K2VCl3F in Immm was studied in PBEsol+SOC (remark: not the ground state), where its magnetic moment equals 3.00 μB/formula unit.

Within r²SCAN+rVV10, TaSbBrF7 in P1 is found to have a magnetic moment of 0.00 μB/formula unit.

VCrPt4 in Pmmn was studied in PBEsol, where its magnetic moment equals 0.00 μB/formula unit.

Within PBEsol, Co2Ag2Ir3 in Cm (remark: another spin order may be lower) is found to have a magnetic moment of 3.99 μB/formula unit.

MnVCo6Ga4 in C2/m was studied in PBEsol (remark: another spin order may be lower), where its magnetic moment equals 6.20 μB/formula unit.

Ba3Bi2Te2S4 in R-3m was studied in vdW-DF-cx, where its magnetic moment equals 0.00 μB/formula unit.

Within LDA, RhPd3 in I4/mmm is found to have a magnetic moment of 0.00 μB/formula unit.

Hf3Fe7Co2 in R-3m was studied in r²SCAN, where its magnetic moment equals 17.2 μB/formula unit.

Within r²SCAN, Ba3Sr3InGa2 in P-62m is found to have a magnetic moment of 0.00 μB/formula unit.

BeAlAsTe in P3m1 was studied in r²SCAN, where its magnetic moment equals 0.00 μB/formula unit.

Within r²SCAN, TaRuCoGa in F-43m (remark: other calculations of this phase find no net moment) is found to have a magnetic moment of 1.00 μB/formula unit.

ZnSn2Sb2 in P3m1 was studied in r²SCAN+rVV10, where its magnetic moment equals 0.00 μB/formula unit.

ErScO2 in R-3m was studied in PBEsol+SOC (remark: another spin order may be lower), where its magnetic moment equals 2.58 μB/formula unit.

Within r²SCAN, LaRuFe2O6 in R3 (remark: another spin order may be lower) is found to have a magnetic moment of 1.00 μB/formula unit.

NaCo2AlF8 in P2/m was studied in r²SCAN+U, where its magnetic moment equals 0.00 μB/formula unit.

PtIrBr7 in C222 was studied in r²SCAN+rVV10, where its magnetic moment equals 0.00 μB/formula unit.